First-principles data

cubic Hf2CuZn in No. 225 | r²SCAN | shear modulus 45.5 GPa | Young's modulus (Y) 122 GPa | Poisson's ratio ν 0.34 | density 11.7 g/cm^3 | bulk modulus (K) 130 GPa | universal elastic anisotropy (AU) 1.2
monoclinic RbNa2TlI4 in No. 10 | r2SCAN+rVV10 | energy separation ΔE to the next valence band 0.49 eV